Sr5As3H(10-10) [P6_3/mcm, no. 193], terminated by As over Sr by r2SCAN+rVV10 => offset of the empty surface band minimum below the bulk CBM 0.51 eV, direction-averaged surface stress (tensile positive) 0.0 N/m
scheelite-type calcium molybdate, O interstitial (O_i), in the growth environment that most promotes this defect by r2SCAN with HSE06 band edges (remark: further charges may be stable) => formation energy at the VBM for charge state +1 1.62 eV, formation energy at the VBM for charge state 0 2.79 eV, formation energy at the VBM for charge state -2 8.94 eV
cubic ScNiBi (100) covered by hexagonal WC (10-10) by r2SCAN+rVV10 => shortest interatomic distance across the interface 1.93 Å, interface dipole (ID) 1.78 eV
HgZn2Se2Te [P3m1, no. 156] by DFT-r2SCAN => lattice parameter a 4.230 Å, c-axis lattice parameter 10.37 Å
Cu2ZnSiTeS3 [Cm, no. 8] by DFT-HSE06 => theoretical min. direct gap 1.90 eV
TiPd5Ge [P4/mmm] by DFT-r2SCAN => crystal density 10.04 g/cm^3, decomposition energy ΔEd (compound minus competing phases) -8 meV per atom, cohesive energy 4.75 eV per atom, total DOS at the Fermi energy 0.30 per eV per atom
BaHf(BO3)2 [R-3c] by DFT-r2SCAN => shear modulus μ 38.0 GPa, elastic modulus (E) 101 GPa, Poisson coefficient 0.33, crystal density 5.53 g/cm^3, modulus of hydrostatic compression 87.2 GPa, universal anisotropy index (5G_V/GR + KV/KR − 6) 3.7
VP2O7 [Fdd2, no. 43] by r2SCAN+U => F_vib including zero-point energy at 50 K 99 meV per atom, F_vib including zero-point energy at 100 K 98 meV per atom, F_vib including zero-point energy at 200 K 90 meV per atom, F_vib including zero-point energy at 298 K 77 meV per atom, F_vib including zero-point energy at 600 K 7 meV per atom, F_vib including zero-point energy at 1000 K -137 meV per atom
ZrNiSb [P6_3mc, no. 186] by DFT-HSE06 => mean density of states in a window of roughly ±0.2 eV centred on EF 0.242 states/eV per atom
Ba3Zn7O10 [Cmc21] by r2SCAN, of the electrons alone, at long wavelengths => linear birefringence 0.028, refr. index 2.051
PtGeO4 [P2/m, no. 10] by DFT-r2SCAN => [10−1]-direction electron mass 0.39 m₀, electron effective mass along [010] 0.99 m₀, [101]-direction electron mass 1.2 m₀
Ba3Ge2P4 [C2/c] by r2SCAN+rVV10 => B/G ratio 1.70, longitudinal wave velocity 4.32 km s⁻¹, transverse sound velocity 2.48 km s⁻¹, average acoustic velocity 2.75 km s⁻¹, Debye characteristic temperature 266 K, minimal lattice thermal conductivity (k_min) 0.55 W m⁻¹ K⁻¹